Calculated properties

- orthorhombic Sr₂PtZn₃ (space group Fmmm, no. 69): DFT-r2SCAN energy above hull 23 meV/atom, cohesive energy 2.77 eV/atom, states at Fermi level 0.45 per eV per atom, unenhanced Sommerfeld coefficient 6.42 mJ/(mol K²), density 6.49 g/cm³, formation energy with spin-orbit coupling -0.477 eV/atom
- D019 Fe₃Sn: DFT-r2SCAN energy above hull 64 meV/atom, cohesive energy 4.25 eV/atom, states at Fermi level 0.56 per eV per atom, unenhanced Sommerfeld coefficient 5.32 mJ/(mol K²), density 8.38 g/cm³, formation energy with spin-orbit coupling 0.065 eV/atom
- tetragonal VMoRh₆ (space group P4/mmm, no. 123): DFT-r2SCAN energy above hull 29 meV/atom, cohesive energy 5.68 eV/atom, states at Fermi level 0.61 per eV per atom, unenhanced Sommerfeld coefficient 11.52 mJ/(mol K²), density 11.54 g/cm³
- TiMn2Rh3 (space group Cmmm): DFT-r2SCAN energy above hull 0.0 meV/atom, cohesive energy 5.26 eV/atom, states at Fermi level 0.23 per eV per atom, unenhanced Sommerfeld coefficient 3.24 mJ/(mol K²), density 9.04 g/cm³
- monoclinic CrMo₂Te₂Se₄ (space group Pc, no. 7): r2SCAN+rVV10 energy above hull 78 meV/atom, cohesive energy 4.06 eV/atom, states at Fermi level 0.06 per eV per atom, unenhanced Sommerfeld coefficient 1.26 mJ/(mol K²), density 6.76 g/cm³, formation energy with spin-orbit coupling -0.548 eV/atom
- La3Mg7Ir4 (space group C2/m): DFT-r2SCAN energy above hull 35 meV/atom, cohesive energy 4.23 eV/atom, states at Fermi level 0.39 per eV per atom, unenhanced Sommerfeld coefficient 13.0 mJ/(mol K²), density 7.46 g/cm³, formation energy with spin-orbit coupling -0.473 eV/atom
- tetragonal LaPt₂Ge₂ (space group P4/nmm, no. 129): DFT-r2SCAN energy above hull 12 meV/atom, cohesive energy 5.64 eV/atom, states at Fermi level 0.53 per eV per atom, unenhanced Sommerfeld coefficient 6.25 mJ/(mol K²), density 11.5 g/cm³, formation energy with spin-orbit coupling -1.016 eV/atom
- YNiIrGe2 (space group I-4m2): DFT-r2SCAN energy above hull 79 meV/atom, cohesive energy 5.47 eV/atom, states at Fermi level 0.35 per eV per atom, unenhanced Sommerfeld coefficient 4.15 mJ/(mol K²), density 9.55 g/cm³, formation energy with spin-orbit coupling -0.729 eV/atom